First-principles data

SmAgSb2 (P4/nmm) by r2SCAN -> cell volume 202.6 Å³, number of formula units Z 2
LaLiIn5 (P4/mmm) by SevenNet-0 (machine-learned potential) -> cell volume 179.2 Å³, number of formula units Z 1
Na2Ge3P3 (C2/m) by r2SCAN -> cell volume 723.2 Å³, number of atoms in the cell 32
Gd6InSn (Fm-3m) by PBE -> cell volume (Z = 4) 933.4 Å³
Ba3TiO5 (I4cm) by r2SCAN -> cell volume (Z = 4) 637.6 Å³
AgBiSeTe (R3m) by PBE+D3(BJ) -> cell volume (hexagonal axes, 12 atoms) 392.8 Å³
C16H10AuN6NaS6 (P21/c) by r2SCAN+rVV10 -> cell volume 1054 Å³, number of atoms in the cell 80, volume per atom 13.17 Å³
MoAl5 (P6322) by r2SCAN -> cell volume (12 atoms) 181.2 Å³